Simulation summary

Pd5 V1 in No. 38 was studied in DFT-r2SCAN, where its states at the Fermi level per eV per atom of its element (V 3d) equals 1.81 and its states at the Fermi level per eV per atom of its element (Pd 4d) equals 0.59. Holes in Al2 Se4 Sr1 in No. 66 was studied in r2SCAN with spin–orbit coupling, where its highest power factor over relaxation time (300 K) equals 16 ×10¹⁰ W/(m K² s), its highest power factor over relaxation time (600 K) equals 31 ×10¹⁰ W/(m K² s) and its highest power factor over relaxation time (900 K) equals 40 ×10¹⁰ W/(m K² s). Al2 Co1 Pt2 in No. 44 (lattice fixed to that of CoAg2Al2) was studied in DFT-PBEsol, where its magnetic moment equals 0.16 μB per atom. Ga8 Ir2 Mn1 in No. 12 was studied in DFT-r2SCAN, where its electrons per atom (filled shells, Mn 3d) equals 6.0, its band centre from the Fermi level (filled shells, Mn 3d) equals -2.19 eV, its electrons per atom (filled shells, Ir 5d) equals 8.0, its band centre from the Fermi level (filled shells, Ir 5d) equals -3.32 eV, its electrons per atom (filled shells, Ga 4s) equals 1.1 and its band centre from the Fermi level (filled shells, Ga 4s) equals -6.56 eV. Au1 Ir4 La2 Sb3 in No. 115 was studied in DFT-r2SCAN, where its field gradient Vzz (La) equals 5.12 ×10²¹ V/m², its field gradient's asymmetry (La) equals 0.01, its quadrupole coupling size (La) equals 25.5 MHz and its highest NQR line (La) equals 5.47 MHz. Mo6 Ta1 in No. 166 ((0001) biaxial strain, ε_∥ = +2%, ε_⊥ = 0) was studied in DFT-r2SCAN, where its lowest optical phonon at the zone centre (negative if imaginary) equals 151.5 cm⁻¹. Within r2SCAN+rVV10, Se5 Sn2 Sr1 in No. 33 is found to have a density of 5.33 g/cm³, an energy above competing phases of 33 meV/atom and a cohesive energy of 3.69 eV/atom. Ag1 Au2 in No. 62 was studied in DFT-r2SCAN, where its states at the Fermi level equals 0.25 per eV per atom. Within DFT-r2SCAN, Al4 C5 Ti2 in No. 166 is found to have a wavelength (dip in reflectance) of 460 nm and a reflectance (dip in reflectance) of 26 %. Within DFT-HSE06, S on the O site in a-O60Sr20Ti20 (mean across sites) (remark: this method missed its lab check; a learned potential made the glass; only 2 of 6 sites gave a value) is found to have a vertical level above valence band (charge +2 to +1) of 4.65 eV and a vertical level below conduction band (charge +2 to +1) of 0.34 eV. Within r2SCAN with spin–orbit coupling, layered Li2MnO3 in C2/m is found to have a magnetic anisotropy constant of 0.014 MJ/m³ and a magnetic anisotropy energy of 0.0042 meV per magnetic atom. Within DFT-r2SCAN, Mo4 V1 in No. 12 is found to have a volume of 15.1 Å³ per atom. Ag1 Au2 Pd1 Sn6 in No. 14 was studied in DFT-r2SCAN, where its formation energy equals -0.08 eV per atom. ordered AgTe0.5SeS0.5 in No. 9 was studied in r2SCAN+rVV10, where its energy above hull equals 3 meV/atom, its cohesive energy equals 2.97 eV/atom, its density equals 6.24 g/cm³ and its formation energy with spin-orbit coupling equals -0.072 eV/atom. Cl3 I1 W1 in No. 12 was studied in r2SCAN+U+rVV10, where its energy above hull equals 116 meV/atom and its density equals 4.87 g/cm³. BaZn3P3 in Pm-3n was studied in DFT-r2SCAN, where its plasma frequency equals 3.63 eV, its rms Fermi velocity equals 8.49 ×10⁵ m/s and its resistivity times mean free path equals 31.9 ×10⁻¹⁶ Ω m².